Simulation summary

Hf-Fe-Rh compound HfFe<sub>4</sub>Rh in F-43m, cubic; r2SCAN meta-GGA; mean Bader atomic volume of hafnium 13.0 Å3; mean Bader atomic volume of iron 12.4 Å3; mean Bader atomic volume of rhodium 18.6 Å3